First-principles data

Task: estimate the r2SCAN+rVV10 result for AuIrBa₄ (C2/c).
Answer: free-carrier plasma frequency 2.10 eV, v_F,rms 3.73 ×10⁵ m/s, ρ·λ 43.8 ×10⁻¹⁶ Ω m², lowest Drude plasma frequency 1.68 eV, largest intraband plasma frequency 2.36 eV and resistivity × MFP along the best axis 35.7 ×10⁻¹⁶ Ω m²

Q: What does r2SCAN+rVV10 give for Rb2CeBiSe4 (P2/m)?
A: The electric field gradient V_zz at Bi is 4.69 ×10²¹ V/m², the quadrupole asymmetry parameter for bismuth is 0.81, the magnitude of the Bi quadrupole coupling constant is 47.8 MHz and the highest pure quadrupole resonance frequency of bismuth is 7.53 MHz.

Q: What does r²SCAN give for ZnNiSm (P6̄2m)?
A: The spectral width of the indefinite-permittivity range is 0.00 eV and the mean ε2 over 800–2500 nm (interband only, no Drude term) is 45.

Q: What does HSE12s give for Mg3Cd2Zn3Se8 (Pm)?
A: The theoretical largest energy gap near the Fermi level is 2.416 eV and the theoretical HOMO-LUMO energy gap ΔE_HL is 2.416 eV.

Q: What does r2SCAN+rVV10 with HSE06 band edges give for I-43d Bi4Ge3O12(100) on Fm-3m Rb2TeCl6(100)?
A: The valence band discontinuity ΔE_v (positive if higher in Bi₄Ge₃O₁₂) is -1.28 eV.

Q: What does HSE06 + spin-orbit coupling give for the Al₀.₃₇₅Ga₀.₆₂₅N/AlN heterojunction, pseudomorphic on Al₀.₃₇₅Ga₀.₆₂₅N(0001)?
A: The conduction band discontinuity ΔE_c (positive if higher in AlN) is 0.951 eV, the theoretical E_g(Al₀.₃₇₅Ga₀.₆₂₅N) is 4.03 eV and the theoretical E_g(AlN) is 5.29 eV.

Q: What does r²SCAN give for Zn₂Au₄AgMg (R3̄m)?
A: The mean ε2 over 800–2500 nm (interband only, no Drude term) is 27.

Q: What does r2SCAN+rVV10 give for C₁₈H₁₈FNO (P1̄)?
A: The electric field gradient V_zz at O is -18.3 ×10²¹ V/m², the quadrupole asymmetry parameter for oxygen is 0.96, the magnitude of the O quadrupole coupling constant is 11.3 MHz, the highest pure quadrupole resonance frequency of oxygen is 3.01 MHz, the electric field gradient V_zz at N is -10.2 ×10²¹ V/m² and the quadrupole asymmetry parameter for nitrogen is 0.14.

Q: What does MACE-MPA-0 (machine-learned potential) give for Sr₂Sb₂O₄BrCl (P1̄) (2 + 2 superlattice)?
A: The G_Hill is 18.82 GPa, the Young's modulus (Voigt–Reuss–Hill average) is 47.86 GPa, the Poisson's ratio (Hill) is 0.271, the speed of sound (longitudinal, polycrystalline) is 3.673 km/s, the transverse acoustic velocity v_T in polycrystalline form is 2.058 km/s and the θ_D from the mean sound velocity is 242.1 K.

Task: estimate the r2SCAN+rVV10 result for monolayer phosphorene on NbSe2.
Answer: unrelaxed work of separation W_sep 0.324 J/m^2, interlayer distance 3.38 Å, WF of the contact 5.76 eV and vacuum level shift on adding the 2D layer -0.499 eV

Q: What does r²SCAN give for Cu₃Al₂Se₆O₁₈ (P2₁/c)?
A: The formation energy from the elements is -1.23 eV per atom.

Q: What does HSE give for BiY₂SbO₇ (C222₁)?
A: The theoretical energy gap is 3.87 eV.